{"formula": "MgNiSi", "sg": "P4/nmm, No. 129", "xc": "GGA-PBEsol", "cell volume V [Å³]": 88.78, "number of formula units Z": 2}
{"formula": "Mg3RuPd2InPb2", "sg": "Amm2, No. 38", "xc": "r²SCAN+rVV10+SOC", "cell volume V [Å³]": 342.7, "number of formula units Z": 2}
{"formula": "MoCr4Zn", "sg": "F-43m, No. 216", "xc": "GGA-PBEsol", "conventional cell volume (Z = 4) [Å³]": 296.9}
{"formula": "LaWAs3", "sg": "R-3c, No. 167", "xc": "GGA-PBEsol", "cell volume (hexagonal axes) [Å³]": 666.0, "number of formula units Z": 6}
{"formula": "PbCdSn2Te3Se", "sg": "Pmmm, No. 47", "xc": "GGA-PBEsol", "cell volume [Å³]": 236.0, "number of formula units Z": 1}
{"formula": "Cd2Hg4TeS3Se2", "sg": "P1, No. 1", "xc": "Stillinger-Weber (force field)", "unit cell volume [Å³]": 327.4, "number of formula units Z": 1}
{"formula": "Ba2ZnO3", "sg": "Immm", "xc": "HSE", "unit cell volume [Å³]": 210.3, "number of atoms in the cell": 12, "volume per atom [Å³]": 17.53}
{"formula": "TiNbS4", "sg": "C2/m, No. 12", "xc": "GGA-PBEsol", "unit cell volume (24 atoms) [Å³]": 501.4}
{"formula": "HfMo3W2N6", "sg": "P3m1, No. 156", "xc": "GGA-PBEsol", "cell volume V (Z = 1) [Å³]": 121.5}
{"formula": "C30H30Fe2N6O11", "sg": "C2", "xc": "r²SCAN+rVV10", "volume of the conventional unit cell (Z = 2) [Å³]": 1574}
{"formula": "Zr2CoPt", "sg": "Pmc21, No. 26", "xc": "HSE", "volume of the conventional unit cell (Z = 2) [Å³]": 140.0}
{"formula": "Ga5As2Sb3", "sg": "I-4m2, No. 119", "xc": "MACE-MPA-0+D3(BJ) (machine-learned potential)", "conventional cell volume [Å³]": 525.6, "number of formula units Z": 2, "volume per atom [Å³]": 26.28}
{"formula": "CsNa2TaSe4", "sg": "I-42m, No. 121", "xc": "GGA-PBEsol", "cell volume V (16 atoms) [Å³]": 517.9}
{"formula": "FeB-type LaSi", "sg": "Pnma, No. 62", "xc": "AM05", "unit cell volume (8 atoms) [Å³]": 197.9}
{"formula": "Au2(O2)F6", "sg": "P21, No. 4", "xc": "r²SCAN+rVV10", "unit cell volume [Å³]": 903.0, "number of formula units Z": 6}
{"formula": "Cs2KMoBr6", "sg": "Fm-3m, No. 225", "xc": "r²SCAN+U+rVV10", "volume of the unit cell [Å³]": 1446, "number of formula units Z": 4}
{"formula": "SrAuBi", "sg": "P63/mmc", "xc": "MACE-MPA-0+D3(BJ) (machine-learned potential)", "volume of the unit cell (6 atoms) [Å³]": 171.4}
{"formula": "HfNiGe", "sg": "F-43m", "xc": "GGA-PBEsol", "cell volume (Z = 4) [Å³]": 193.4}
{"formula": "CeHf3N4", "sg": "R-3m", "xc": "r²SCAN", "unit cell volume (hexagonal axes, 24 atoms) [Å³]": 300.7, "volume per atom [Å³]": 12.53}
{"formula": "Ba2CuS3", "sg": "P-6", "xc": "GGA-PBE", "volume of the conventional unit cell [Å³]": 213.4, "number of atoms in the cell": 6}
{"formula": "KSnP", "sg": "P3m1, No. 156", "xc": "r²SCAN", "unit cell volume [Å³]": 89.49, "number of formula units Z": 1}
{"formula": "AlB2-type NbB2", "sg": "P6/mmm", "xc": "TM", "conventional cell volume (3 atoms) [Å³]": 27.37, "volume per atom [Å³]": 9.124}
{"formula": "AgTeF6", "sg": "Fm-3m, No. 225", "xc": "r²SCAN", "volume of the conventional unit cell [Å³]": 635.9, "number of atoms in the cell": 32}
{"formula": "Zn5S3Te2", "sg": "R3m", "xc": "PET-MAD-S 1.6 (machine-learned potential)", "unit cell volume (hexagonal axes) [Å³]": 689.9, "number of formula units Z": 3}
{"formula": "Ru2Cu3", "sg": "Immm, No. 71", "xc": "r²SCAN", "unit cell volume [Å³]": 126.3, "number of atoms in the cell": 10}
{"formula": "Ni3Sn2Sb2", "sg": "Cm, No. 8", "xc": "MACE-MPA-0 (machine-learned potential)", "cell volume [Å³]": 260.4, "number of formula units Z": 2, "volume per atom [Å³]": 18.60}
{"formula": "MgSc3B8", "sg": "P6/mmm", "xc": "GGA-PBEsol", "unit cell volume [Å³]": 117.1, "number of atoms in the cell": 12}
{"formula": "Ba2LaVO6", "sg": "Fm-3m", "xc": "r²SCAN", "cell volume (Z = 4) [Å³]": 609.2}
{"formula": "ZnGeAs2", "sg": "Pmm2, No. 25", "xc": "GGA-PBEsol", "unit cell volume (Z = 1) [Å³]": 89.72}
{"formula": "Y2MgP2Br2", "sg": "R3m", "xc": "GGA-PBE", "volume of the unit cell (hexagonal axes) [Å³]": 1224, "number of formula units Z": 6}
{"formula": "BaTcO3Cl3", "sg": "P31c", "xc": "r²SCAN+rVV10", "volume of the conventional unit cell [Å³]": 370.6, "number of formula units Z": 2}
{"formula": "Nb5MoB12", "sg": "R-3m, No. 166", "xc": "r²SCAN", "unit cell volume (hexagonal axes) [Å³]": 494.1, "number of formula units Z": 3, "volume per atom [Å³]": 9.150}